Computed values

| formula | space group | functional | remark | Pugh's ductility index (B/G) | longitudinal sound velocity [km/s] | transverse acoustic velocity [km/s] | Debye velocity [km/s] | Debye characteristic temperature [K] | minimum lattice thermal conductivity [W/m-K] |
|---|---|---|---|---|---|---|---|---|---|
| Y4GeO8 | Pnma | r²SCAN | - | 2.26 | 6.32 | 3.33 | 3.73 | 466 | 1.3 |
| MgTaF6 (magnesium tantalum fluoride) | #2 | r²SCAN | - | 0.62 | 3.36 | 2.40 | 2.60 | 321 | 0.78 |
| intermetallic RhPd5Pt4 | #12 | r²SCAN | metallic, and in good metals electrons carry most of the heat | 3.02 | 4.45 | 2.13 | 2.40 | 289 | 0.80 |
| Ba2FeRhO6 (barium iron rhodium oxide) | #225 | r2SCAN+U | metallic, and in good metals electrons carry most of the heat | 1.83 | 6.42 | 3.61 | 4.02 | 510 | 1.4 |